Calculated properties

We ran r2SCAN+rVV10 on AlPSe3S in P1 and found that its ratio of bulk modulus to shear modulus is 1.59, its longitudinal sound velocity is 3.68 km s⁻¹, its transverse speed of sound is 2.15 km s⁻¹, its vm is 2.38 km s⁻¹, its Debye characteristic temperature is 243 K and its minimum lattice thermal conductivity κ_min is 0.52 W m⁻¹ K⁻¹. When holes in CsSb2F7 in C2/c is calculated with HSE06 with spin–orbit coupling, the Seebeck coefficient S at T = 300 K and doping concentration 1e+18 cm⁻³ is 618 μV/K, the Seebeck coefficient S at T = 300 K and doping concentration 1e+19 cm⁻³ is 420 μV/K, the Seebeck coefficient S at T = 300 K and doping concentration 1e+20 cm⁻³ is 227 μV/K and the Seebeck coefficient S at T = 300 K and doping concentration 1e+21 cm⁻³ is 62 μV/K. When half-Heusler ScPtSb in F-43m is calculated with TM, the formation enthalpy is -1.13 eV per atom. We ran HSE06 on TlCeIn2I6 in R3 and found that its calculated bandgap energy is 3.00 eV. We ran r2SCAN on La6NiSn2 in Fm-3m and found that its reflectivity for light of wavelength 450 nm is 50 %, its reflectivity for light of wavelength 550 nm is 46 %, its reflectivity for light of wavelength 633 nm is 55 % and its reflectivity for light of wavelength 650 nm is 55 %. We ran r2SCAN on Y2Pt9Bi in P4/mmm and found that its σ_abs/V for a small spherical nanoparticle in water at λ = 400–700 nm is 8.9 μm²/μm³ and its σ_abs/V for a small spherical nanoparticle in water at λ = 700–1350 nm is 3.8 μm²/μm³. When Ba2NdMoO6 in C2/m is calculated with r2SCAN+U, the θCW without 4f moments is -52 K. When Ag2HgSnS3Se in Cm is calculated with PET-MAD-S 1.6 (machine-learned potential), the frequency of the lowest Γ-point optical mode (negative values denote imaginary frequencies) is 20.95 cm⁻¹. When NaV2O4 in C2/c is calculated with r2SCAN+U shifted to the HSE06 gap, the n∞ is 2.51, the ε∞ is 6.31, the index of refraction at 589 nm is 2.17, the long-wavelength birefringence is 1.137, the optical birefringence at 589 nm is 0.684 and the absorption threshold for vertical transitions at α = 1 μm⁻¹ is 1.24 eV. When Ti2Ge in I4/mmm is calculated with PBEsol, the net magnetization is 0.00 μB per atom. When non-crystalline Zn0.6Sn0.32Al0.08O1.36 is calculated with r2SCAN+rVV10 (remark: a learned potential made the glass), the mass density ρm is 5.79 g/cm3. We ran r2SCAN+rVV10 with HSE06 band edges on Al_Zn in ordered Hg0.75Zn0.25S in P-43m (under the most favorable growth conditions for the defect) and found that its E_form at the VBM (q = +1) is -1.03 eV and its E_form at the VBM (q = 0) is 0.01 eV.